HSE06 hybrid DFT run on rhombohedral KAgPdCl6 (space group No. 146) finished: calculated minimum direct band gap = 1.62 eV
HSE06 hybrid DFT run on cubic Cs2AgScCl6 (space group No. 225) finished: calculated minimum direct band gap = 4.98 eV
HSE06 hybrid DFT run on tetragonal PbAu2Cl4 (space group No. 123) finished: calculated minimum direct band gap = 2.92 eV, D_calc = 5.94 g/cm3, signed distance to the hull of all other phases (positive above) = 37 meV per atom
HSE06 hybrid DFT run on monoclinic Lu2TiO5 (space group No. 12) finished: calculated minimum direct band gap = 4.57 eV
r2SCAN meta-GGA run on cubic ordered Cd0.75Zn0.25S (space group No. 215) finished: calculated minimum direct band gap = 1.74 eV
HSE06 hybrid DFT run on Ag3BiI6 (space group P312) finished: calculated minimum direct band gap = 2.82 eV, D_calc = 5.28 g/cm3, signed distance to the hull of all other phases (positive above) = 39 meV per atom
HSE06 hybrid DFT run on rhombohedral LiScGe2O6 (space group No. 146) finished: calculated minimum direct band gap = 6.61 eV
HSE06 hybrid DFT run on hexagonal BaO (space group No. 194) finished: calculated minimum direct band gap = 3.49 eV [lab value: BaO (NaCl type, Fm-3m): smallest direct gap 3.98 eV (single crystal, 2 K, direct gap at X point)]
r2SCAN meta-GGA run on tetragonal Ca2AsBr (space group No. 141) finished: calculated minimum direct band gap = 1.83 eV
GGA-PBEsol run on monoclinic Tl2Hg2CdTe4 (space group No. 5) finished: calculated minimum direct band gap = 0.57 eV
HSE06 hybrid DFT run on tetragonal SrBi2O4 (space group No. 139) finished: calculated minimum direct band gap = 1.93 eV, D_calc = 7.23 g/cm3, signed distance to the hull of all other phases (positive above) = 85 meV per atom [lab value: SrBi2O4 (C2/m): density 7.392 g/cm³ (from XRD lattice parameters)]
HSE06 hybrid DFT run on monoclinic CuGaGe2N4 (space group No. 7) finished: calculated minimum direct band gap = 1.99 eV
HSE06 hybrid DFT run on trigonal CaMg2F6 (space group No. 162) finished: calculated minimum direct band gap = 9.64 eV
r2SCAN meta-GGA run on CaSO4 (space group Cmce) finished: calculated minimum direct band gap = 7.16 eV
HSE06 hybrid DFT run on monoclinic AgAuBr2Cl2 (space group No. 15) finished: calculated minimum direct band gap = 1.74 eV
HSE06 hybrid DFT run on tetragonal BaMgAsF (space group No. 129) finished: calculated minimum direct band gap = 2.20 eV
HSE06 hybrid DFT run on Cs2KSc3Hf2S10 (space group C2/m) finished: calculated minimum direct band gap = 3.03 eV
HSE06 hybrid DFT run on rhombohedral NaRhS2 (space group No. 166) finished: calculated minimum direct band gap = 2.25 eV
HSEsol run on monoclinic Cs2SiS3 (space group No. 12) finished: calculated minimum direct band gap = 4.05 eV, D_calc = 3.32 g/cm3, signed distance to the hull of all other phases (positive above) = -43 meV per atom
HSE06 hybrid DFT run on Ra2ZnF6 (space group Fm-3m) finished: calculated minimum direct band gap = 7.29 eV, D_calc = 7.14 g/cm3, signed distance to the hull of all other phases (positive above) = 63 meV per atom
HSE06 hybrid DFT run on monoclinic AgMg2InTe4 (space group No. 7) finished: calculated minimum direct band gap = 1.93 eV
HSE06 hybrid DFT run on tetragonal Zn(CN)2 (space group No. 102) finished: calculated minimum direct band gap = 7.72 eV, D_calc = 1.86 g/cm3, signed distance to the hull of all other phases (positive above) = 267 meV per atom [lab value: Zn(CN)2 (phase not stated): density 1852 kg/m³ (298 K)]
r2SCAN meta-GGA run on tetragonal SrTa2O6 (space group No. 123) finished: calculated minimum direct band gap = 3.25 eV [lab value: SrTa2O6 (orthorhombic, Pnma): band gap 4.4 eV]
HSE06 hybrid DFT run on rhombohedral TlLaSe2 (space group No. 166) finished: calculated minimum direct band gap = 2.72 eV
r²SCAN+U run on rhombohedral Cs2K2Ti3F12 (space group No. 166) finished: calculated minimum direct band gap = 1.15 eV
HSE06 hybrid DFT run on 2H-MoSe2 (space group No. 194) finished: calculated minimum direct band gap = 1.82 eV [lab value: smallest direct gap 1.69 eV (2H, single crystal, 77 K, A exciton series limit, E perpendicular to c, exciton absorption series)]
HSE06 hybrid DFT run on tetragonal KZnAl2As3 (space group No. 131) finished: calculated minimum direct band gap = 1.00 eV
HSE06 hybrid DFT run on Rb2Te (space group R-3) finished: calculated minimum direct band gap = 1.94 eV
r²SCAN+U run on triclinic BaVF6 (space group No. 2) finished: calculated minimum direct band gap = 1.41 eV
HSE06 hybrid DFT run on orthorhombic NiGeS (space group No. 29) finished: calculated minimum direct band gap = 0.57 eV
HSE06 hybrid DFT run on NaMn2SbS (space group P4mm) finished: calculated minimum direct band gap = 1.60 eV
GGA-PBE run on orthorhombic K2MgTiSe4 (space group No. 70) finished: calculated minimum direct band gap = 1.68 eV